Compound, Symmetry, Case, Theory, Result
monoclinic Ba₂Ir₃O₈, "C2/m, No. 12", -, r²SCAN, √⟨u²⟩ per Cartesian component for Ba at 298 K 0.092 Å; √⟨u²⟩ per Cartesian component for Ir at 298 K 0.072 Å; √⟨u²⟩ per Cartesian component for O at 298 K 0.093 Å
BeSnAsP, Cc, at 300 K, r²SCAN, phononic part of the thermal conductivity for heat flow along the crystallographic a axis 27 W/(m·K); lattice thermal conductivity along [010] 28 W/(m·K); lattice thermal conductivity along the c axis 27 W/(m·K)